Compound & Symmetry & Theory & Result \\
\hline
In$_2$AlSb$_2$As & P3m1 & MACE-MPA-0 (machine-learned potential) & unit cell volume (Z = 1) 190.1 Å³ \\
thallium yttrium zirconium sulfide TlYZr$_2$S$_6$ & P6$_3$/mcm & r²SCAN+rVV10 & unit cell volume 557.8 Å³; number of formula units Z 2 \\
calcium zirconium oxide & Cmcm & rigid-ion Morse (force field) & conventional cell volume (20 atoms) 254.1 Å³; volume per atom 12.70 Å³ \\
ScGaGeSiO7 & P1 & MACE-MPA-0 (machine-learned potential) & unit cell volume 128.7 Å³; number of atoms in the cell 11; volume per atom 11.70 Å³ \\
Al$_7$AsSb$_6$ & I$\bar{4}$m2 & r2SCAN meta-GGA & unit cell volume (28 atoms) 799.0 Å³ \\
PdNi$_2$Zn$_3$ intermetallic & P4/mmm & r2SCAN meta-GGA & volume of the conventional unit cell (Z = 1) 74.20 Å³; volume per atom 12.37 Å³ \\
D022 titanium trialuminide & - & r2SCAN meta-GGA & unit cell volume 125.2 Å³; number of formula units Z 2; volume per atom 15.65 Å³ \\
zinc tin nitride & R3m & DFT (PBE) & unit cell volume (hexagonal axes) 168.6 Å³; number of atoms in the cell 12 \\
MoVSi & Pnma & PET-OMat-S (machine-learned potential) & unit cell volume (Z = 4) 166.8 Å³; volume per atom 13.90 Å³ \\
Pd$_3$IBr$_5$ & P1 & HSE06+D3 & volume of the unit cell 241.8 Å³; number of formula units Z 1 \\
diantimony pentoxide & C2/c & optB86b-vdW & unit cell volume (28 atoms) 330.1 Å³ \\
copper indium gallium sulfide Cu$_3$In$_2$GaS$_6$ & C2 & HSE06 hybrid DFT & cell volume V (Z = 4) 990.7 Å³; volume per atom 20.64 Å³ \\